First-principles data

PtAuNi<sub>2</sub>Si<sub>2</sub> (P3m1, trigonal) | r²SCAN | unit cell volume: 83.79 Å³ | number of atoms in the cell: 6
Ti3InSi2 (P4/mmm) | LDA | unit cell volume: 90.45 Å³ | number of atoms in the cell: 6
In2GaTe2Se (P-3m1) | PBEsol | unit cell volume: 155.8 Å³ | number of atoms in the cell: 6 | volume per atom: 25.97 Å³
LiSnSbSe<sub>3</sub> (P3m1, trigonal) | r²SCAN+rVV10 | unit cell volume (Z = 1): 146.3 Å³
LaIrGe<sub>3</sub> (I4mm, tetragonal) | N12 | unit cell volume: 191.9 Å³ | number of atoms in the cell: 10
EuZr(BO<sub>3</sub>)<sub>2</sub> (P2<sub>1</sub>/m, monoclinic) | r²SCAN | unit cell volume: 227.0 Å³ | number of formula units Z: 2 | volume per atom: 11.35 Å³
ZrSe5 (Cmcm) | r²SCAN+D3(BJ) | unit cell volume: 629.0 Å³ | number of atoms in the cell: 24
Cs<sub>2</sub>Pt<sub>2</sub>In (Ibam, orthorhombic) | r²SCAN+rVV10 | unit cell volume (20 atoms): 699.2 Å³ | volume per atom: 34.96 Å³
Mg<sub>2</sub>Hg<sub>2</sub>Se<sub>3</sub>Te (Cm, monoclinic) | revPBE | unit cell volume: 511.4 Å³ | number of formula units Z: 2 | volume per atom: 31.96 Å³
PtAl3InGa (I212121) | PBEsol | unit cell volume: 452.3 Å³ | number of formula units Z: 4 | volume per atom: 18.84 Å³
RuAgZn2 (Fm-3m) | HSE06 | unit cell volume (Z = 4): 228.7 Å³
antifluorite Rb2O (Fm-3m) | SevenNet-0 (machine-learned potential) | unit cell volume (Z = 4): 322.3 Å³
NaO<sub>3</sub>At (R3c, rhombohedral) | PET-MAD-S 1.6 (machine-learned potential) | unit cell volume (hexagonal axes): 463.8 Å³ | number of atoms in the cell: 30 | volume per atom: 15.46 Å³
SrAu<sub>2</sub>SnSe<sub>4</sub> (I222, orthorhombic) | r²SCAN | unit cell volume (16 atoms): 460.3 Å³
La2Se2Po (C2/m) | LDA | unit cell volume: 319.6 Å³ | number of formula units Z: 2 | volume per atom: 31.96 Å³
PbTiO3 (Fd-3m) | HSE06 | unit cell volume: 1065 Å³ | number of atoms in the cell: 80 | volume per atom: 13.31 Å³
TaGa<sub>2</sub> (P6<sub>2</sub>22, hexagonal) | r²SCAN | unit cell volume (9 atoms): 148.2 Å³
YFe<sub>2</sub>Si<sub>2</sub> (I4/mmm, tetragonal) | r²SCAN | unit cell volume (10 atoms): 156.0 Å³
SrCaZr<sub>2</sub>O<sub>6</sub> (P4/mmm, tetragonal) | rigid-ion Morse (force field) | unit cell volume: 142.0 Å³ | number of atoms in the cell: 10
ZrTi<sub>2</sub>N<sub>3</sub> (Immm, orthorhombic) | PBE | unit cell volume: 126.1 Å³ | number of formula units Z: 2 | volume per atom: 10.51 Å³
MnTh<sub>2</sub>N<sub>3</sub> (Immm, orthorhombic) | r²SCAN | unit cell volume: 173.2 Å³ | number of formula units Z: 2
Zr3InB (Pm-3m) | r²SCAN | unit cell volume: 101.1 Å³ | number of atoms in the cell: 5
Sn<sub>2</sub>Re<sub>2</sub>S<sub>7</sub>Se (P3m1, trigonal) | PBE+D3(BJ) | unit cell volume: 239.0 Å³ | number of formula units Z: 1 | volume per atom: 19.91 Å³
dinickel silicide (Ni<sub>2</sub>Si) (P-62m, hexagonal) | r²SCAN | unit cell volume: 96.57 Å³ | number of atoms in the cell: 9